- C4H12Cl4S2Sn (P21/c): r²SCAN+rVV10 tin electric field gradient (V_zz) 2.31 ×10²¹ V/m², EFG asymmetry (Sn) 0.13, sulfur electric field gradient (V_zz) -16.0 ×10²¹ V/m², EFG asymmetry (S) 0.71, abs(C_Q) for S 26.9 MHz, S NQR frequency ν_NQR (highest line) 14.5 MHz
- TaMn8Ru3 (P3m1): DFT-r2SCAN tantalum electric field gradient (V_zz) -8.61 ×10²¹ V/m², EFG asymmetry (Ta) 0.28, abs(C_Q) for Ta 660 MHz, Ta NQR frequency ν_NQR (highest line) 140 MHz